First-principles data

formula; space group; system; method; computed energy gap [eV]
CdZnS2; Cmmm; -; HSE06; 2.72
K2TeBr4I2; I4/m; -3% biaxial strain in the (001) plane; TPSSh; 2.41